Calculated properties

According to r2SCAN+rVV10 shifted to the HSE06 gap, CsTlCuCl4 (P21/m) has a computed onset above band gap of 0.03 eV, an onset of direct absorption at 10 per μm of 2.10 eV and an efficiency of an ideal solar cell 0.5 μm thick by direct absorption of 21.3 %.
At the DFT-r2SCAN level, the (11-20) surface of KIrF6 (R-3) (ending in F over F, F and KIr, from the bulk band edges) shows a surface electron affinity of 7.01 eV.